Simulation summary

ScCuTe2 [I-42d] by r2SCAN+D4 => unit cell volume (Z = 4) 480.3 Å³
HfSi3O8 [P-4] by PBE => unit cell volume (12 atoms) 224.3 Å³, volume per atom 18.69 Å³
La2CuNiRu2Ge4 [C222] by r2SCAN+rVV10 => unit cell volume 362.1 Å³, number of atoms in the cell 20, volume per atom 18.10 Å³
CuLaS2 [P3m1] by MACE-MPA-0 (machine-learned potential) => unit cell volume 92.79 Å³, number of formula units Z 1
InCuF6 [Pnn2] by r²SCAN => unit cell volume (16 atoms) 208.2 Å³
WTeS [Cm] by rev-vdW-DF2 => unit cell volume (Z = 6) 398.1 Å³
B2NAs [P-6m2] by LDA => unit cell volume 50.95 Å³, number of atoms in the cell 4, volume per atom 12.74 Å³
P2O2Te [I4/mmm] by PBEsol => unit cell volume 137.4 Å³, number of formula units Z 2
NbTa2C3 [P-3m1] by r²SCAN => unit cell volume 67.11 Å³, number of atoms in the cell 6
Zr2S [P-3m1] by GFN1-xTB (tight binding) => unit cell volume (Z = 1) 74.38 Å³, volume per atom 24.79 Å³
MgCd3O4 [Pmmm] by MACE-MPA-0 (machine-learned potential) => unit cell volume 101.7 Å³, number of formula units Z 1
MnGeTeO6 [P312] by r2SCAN+U => unit cell volume 102.1 Å³, number of formula units Z 1, volume per atom 11.35 Å³
Ti3C2Si MAX phase by PBEsol => unit cell volume 140.9 Å³, number of atoms in the cell 12
Ba4Se3S [Pm-3m] by PET-OMat-S (machine-learned potential) => unit cell volume 291.9 Å³, number of formula units Z 1
MoWO6 [P4cc] by PBEsol => unit cell volume 215.5 Å³, number of formula units Z 2
SnHfZn4O8 [F-43m] by MACE-MPA-0 (machine-learned potential) => unit cell volume 674.0 Å³, number of formula units Z 4, volume per atom 12.04 Å³
LaPtAs [I41md] by PET-OMat-S (machine-learned potential) => unit cell volume (Z = 4) 275.9 Å³
InCsO [Cmce] by r2SCAN+rVV10 => unit cell volume 629.5 Å³, number of formula units Z 8
ZnAgCuGeS4 [I-4] by LDA => unit cell volume 303.2 Å³, number of atoms in the cell 16, volume per atom 18.95 Å³
SmRe2Fe10 [Immm] by PBE => unit cell volume 345.5 Å³, number of atoms in the cell 26
InGaAl2N4 [R-3m] by r²SCAN => unit cell volume (hexagonal axes) 231.0 Å³, number of atoms in the cell 24
RaAg2SiS4 [I-42m] by r²SCAN => unit cell volume 380.9 Å³, number of formula units Z 2
Ga3AlCO4 [Cc] by r²SCAN => unit cell volume (Z = 4) 479.7 Å³
orthorhombic perovskite barium zirconium sulfide by PBEsol => unit cell volume (20 atoms) 470.7 Å³, volume per atom 23.53 Å³
Ba3Tl2O5Br [P4/mmm] by r2SCAN+rVV10 => unit cell volume (Z = 1) 238.1 Å³
ZnCdCu4O8 [I-4] by HSEsol => unit cell volume (28 atoms) 275.2 Å³
MgMo2O5 [Cmcm] by r2SCAN+U => unit cell volume (Z = 4) 402.6 Å³
LuBiO3 [P3m1] by PBE+D3(BJ) => unit cell volume (5 atoms) 70.77 Å³
InNbO4 (indium niobate) [F-43m] by HSE06 => unit cell volume (24 atoms) 698.7 Å³
AlInN2 [P3m1] by LDA => unit cell volume 50.65 Å³, number of formula units Z 1
CdNiY4 [F-43m] by PBE => unit cell volume 2484 Å³, number of atoms in the cell 96, volume per atom 25.87 Å³
BaSiO3 [Amm2] by rigid-ion Morse (force field) => unit cell volume 133.6 Å³, number of atoms in the cell 10